{"formula": "Hf2CoZn", "sg": "No. 123", "xc": "r2SCAN", "plasma frequency [eV]": 3.11, "rms Fermi velocity [×10⁵ m/s]": 2.80, "resistivity times mean free path [×10⁻¹⁶ Ω m²]": 16.6, "lowest plasma frequency [eV]": 2.82, "highest plasma frequency [eV]": 3.62, "resistivity times mean free path along best axis [×10⁻¹⁶ Ω m²]": 12.6}
{"formula": "Sc3ZrZn4", "sg": "No. 123", "xc": "r2SCAN", "plasma frequency [eV]": 3.39, "rms Fermi velocity [×10⁵ m/s]": 3.44, "resistivity times mean free path [×10⁻¹⁶ Ω m²]": 16.5, "lowest plasma frequency [eV]": 2.72, "highest plasma frequency [eV]": 3.68, "resistivity times mean free path along best axis [×10⁻¹⁶ Ω m²]": 14.2}